Calculated properties

Formula & Space group & Functional & Remark & Total magnetic moment [μB/formula unit] \\
\hline
MnPd3Cu4 & P4/mmm & r2SCAN & - & 4.51 \\
orthorhombic K-Mg-Pb compound K2MgPb & Cmcm, no. 63 & r2SCAN+rVV10 & - & 0.00 \\
monoclinic nickel palladium bromide (Ni2PdBr6) & P2/m, no. 10 & r2SCAN+rVV10 & the magnetic order is undecided & 4.00 \\
CeMgNi3Cu & R3m & r2SCAN & the magnetic order is undecided & 0.30 \\
orthorhombic rhenium iron boride (ReFeB2) & Amm2, no. 38 & r2SCAN+rVV10 & another spin order may be lower & 2.23 \\
hexagonal Y-Co-Mg compound YCo2Mg3 & P6/mmm, no. 191 & optB86b-vdW & another spin order may be lower & 1.28 \\
CaCu2Ge & P63/mmc & r2SCAN & - & 0.00 \\
cubic yttrium iridium germanide (Y4Ir7Ge6) & Im-3m, no. 229 & r2SCAN & - & 0.00 \\